Simulation summary

* tungsten disulfide (No. 187), substitutional F impurity at the S site (F_S), 2h position, fractional coordinates 1/3, 2/3, 0.08: r2SCAN+rVV10 with HSE06 band edges (+/0) donor level above the valence band 0.75 eV, (+/0) donor level below the conduction band 0.93 eV, (0/−) acceptor level above the valence band 1.41 eV, (0/−) acceptor level below the conduction band 0.27 eV
* SrRhRuO6 (P312), at 300 K: r2SCAN third-order force as a percentage of the second-order force for classical thermal displacements 17, percentage share of four-phonon interactions in the scattering of heat-conducting phonons 6, tunnelling contribution as a percentage of thermal conductivity 5
* WPt9Zn2 (No. 123): r2SCAN D(EF) 0.61 per eV per atom
* Sb4(CO4)(PO4)3(111) surface (No. 8): r2SCAN+rVV10 (remark: perhaps lowered by a distortion) γ_surf 0.36 J/m^2
* C11H6AgNO4 (No. 2): HSE06 calculated energy gap 3.40 eV
* P63/mmc Co(0001) on P63/m Sr3GaN3(0001): r2SCAN+rVV10 (remark: this method failed a lab check: work of separation) interface separation energy 1.76 J/m^2
* amorphous Ge47S32Se21: r2SCAN+rVV10 (remark: a learned potential made the glass) phonon heat capacity Cv(500 K) in the harmonic approximation 0.397 J/g·K, phonon heat capacity Cv(600 K) in the harmonic approximation 0.401 J/g·K
* PuO2 (Fm-3m), (331) surface, ending in O over Pu, from the bulk band edges: r2SCAN VBM depth below vacuum 4.74 eV